Calculations on Fe2OF3 (space group Amm2) with r2SCAN+U shifted to the HSE06 gap yield a na(589 nm) of 2.02, a refractive index at 589 nm for light polarized along b of 1.75 and an index of refraction for c-polarized light (589 nm) of 1.88.
With r2SCAN shifted to the HSE06 gap, we obtain for NaInP2O7 (space group P21/c) a refractive index at 589 nm for light polarized at 11° to a of 1.60, a refractive index at 589 nm for light polarized along b of 1.62 and a principal refractive index at 589 nm (axis inclined 11° to c) of 1.62.
With r2SCAN shifted to the HSE06 gap+SOC, we obtain for Bi2OSe2 (space group Cmc21) a na(589 nm) of 5.05, a refractive index at 589 nm for light polarized along b of 4.77 and an index of refraction for c-polarized light (589 nm) of 4.00.
Calculations on C11H10N2O3 (space group P21/m) with r2SCAN+rVV10 shifted to the HSE06 gap yield a refractive index at 589 nm for light polarized at 34° to a of 1.49, a refractive index at 589 nm for light polarized along b of 1.88 and a principal refractive index at 589 nm (axis inclined 37° to c) of 2.49.
With r2SCAN shifted to the HSE06 gap, we obtain for Mg2GaCrN4 (space group Pmn21) a na(589 nm) of 3.09, a refractive index at 589 nm for light polarized along b of 3.07 and an index of refraction for c-polarized light (589 nm) of 2.93.
Calculations on Rb5PaO5 (space group C2/c) with r2SCAN shifted to the HSE06 gap yield a refractive index at 589 nm for light polarized along b of 1.73, a refractive index at 589 nm for light polarized at 30° to a of 1.76 and a principal refractive index at 589 nm (axis inclined 14° to c) of 1.78.
With r2SCAN+rVV10 shifted to the HSE06 gap, we obtain for UH4I5 (space group I4) an ordinary refractive index at 589 nm of 2.30 and an index of refraction for c-polarized light (589 nm) of 2.79.
Calculations on BF3 (space group P21/c) with r2SCAN+rVV10 shifted to the HSE06 gap yield a refractive index at 589 nm for light polarized at 53° to a of 1.31, a refractive index at 589 nm for light polarized along b of 1.32 and a principal refractive index at 589 nm (axis inclined 36° to c) of 1.34.
With r2SCAN+rVV10 shifted to the HSE06 gap, we obtain for Bi4HgS7 (space group Cm) a refractive index along c* at a wavelength of 589 nm of 3.85, a na(589 nm) of 4.24 and a refractive index at 589 nm for light polarized along b of 4.47.
Calculations on Sr3Ga8Ti3O20 (space group P-1) with r2SCAN+U shifted to the HSE06 gap yield a refractive index at 589 nm for light polarized at 35° to a of 1.06, a refractive index n at 37° from [010] (λ = 589 nm) of 1.87 and a refractive index n at 54° from [010] (λ = 589 nm) of 1.98.
Calculations on Ce2NpHfN6 (space group P21/c) with r2SCAN shifted to the HSE06 gap yield a refractive index at 589 nm for light polarized nearly perpendicular to the ab plane of 4.12, a refractive index at 589 nm for light polarized along b of 4.26 and a refractive index at 589 nm for light polarized at 6° to a of 4.41.
With r2SCAN+rVV10 shifted to the HSE06 gap, we obtain for Ba2ZnGeO (space group P21/m) a refractive index at 589 nm for light polarized along b of 3.03, a refractive index at 589 nm for light polarized nearly perpendicular to the ab plane of 2.99 and a refractive index at 589 nm for light polarized at 6° to a of 3.09.
Calculations on NH4LuP2O7 (space group P21/c) with r2SCAN shifted to the HSE06 gap yield a refractive index at 589 nm for light polarized at 22° to a of 1.57, a refractive index at 589 nm for light polarized along b of 1.58 and a principal refractive index at 589 nm (axis inclined 40° to c) of 1.59.
Calculations on RbSn3As3 (space group Pnma) with r2SCAN+rVV10 shifted to the HSE06 gap yield a na(589 nm) of 3.90, a refractive index at 589 nm for light polarized along b of 5.17 and an index of refraction for c-polarized light (589 nm) of 4.24.
Calculations on KC4O2F2 (space group P2/c) with r2SCAN shifted to the HSE06 gap yield a principal refractive index at 589 nm (axis inclined 18° to c) of 1.53, a refractive index at 589 nm for light polarized at 40° to a of 1.66 and a refractive index at 589 nm for light polarized along b of 1.70.
With r2SCAN shifted to the HSE06 gap, we obtain for Na2Sc2TiS6 (space group C2/m) a refractive index along c* at a wavelength of 589 nm of 2.53, a na(589 nm) of 3.15 and a refractive index at 589 nm for light polarized along b of 3.19.